Computed values

r2SCAN+rVV10 gives ZrF (R-3m) a permittivity at 633 nm (ε1) of 8.8 and a permittivity at 633 nm (ε2) of 10.
DFT-r2SCAN predicts that Y2Sc2BCl5 (C2/m) has a permittivity at 633 nm (ε1) of 5.2 and a permittivity at 633 nm (ε2) of 7.0.
DFT-r2SCAN gives Mg$_6$AgAl$_2$ (P$\bar{6}$2m, #189) a permittivity at 633 nm (ε1) of -30 and a permittivity at 633 nm (ε2) of 23.
DFT-r2SCAN predicts that Zr$_3$Pd$_2$Zn$_9$ (Immm, #71) has a permittivity at 633 nm (ε1) of -4.7 and a permittivity at 633 nm (ε2) of 17.
DFT-r2SCAN predicts that AgAu$_2$Zn (Imm2, #44) has a permittivity at 633 nm (ε1) of -16 and a permittivity at 633 nm (ε2) of 4.8.
r2SCAN+rVV10 gives BaSr$_2$SbN (P4/mmm, #123) a permittivity at 633 nm (ε1) of 10 and a permittivity at 633 nm (ε2) of 5.0.
DFT-r2SCAN predicts that Sr$_3$Cu$_2$Al$_9$ (Immm, #71) has a permittivity at 633 nm (ε1) of -4.3 and a permittivity at 633 nm (ε2) of 24.
DFT-r2SCAN predicts that CaMgPb (Pnma, #62) has a permittivity at 633 nm (ε1) of 19 and a permittivity at 633 nm (ε2) of 31.